Calculated properties

We ran DFT (r2SCAN) on triclinic ZrHf$_3$O$_8$ (P1) and found that its ε$_{inf}$ is 4.79, its ionic permittivity is 17.8, its refr. index is 2.19, its optical anisotropy Δn is 0.056, its below-bandgap Fresnel reflectance is 0.139 and its high-frequency polarizability α$_∞$ is 17.9 Å³ per formula unit. We ran r²SCAN shifted to the HSE06 gap on ScF3 (P6/mmm) and found that its optical absorption edge at 1 μm⁻¹ (direct transitions only) is 9.30 eV, its calculated blueshift of the absorption onset from the bandgap is 0.50 eV, its optical absorption edge at 10 μm⁻¹ (direct transitions only) is 9.36 eV, its 589 nm absorption coefficient due to k-conserving transitions is 0.00 per μm and its maximum theoretical PV efficiency for a 0.5-micrometer-thick absorber (direct absorption only) is 0.0 %.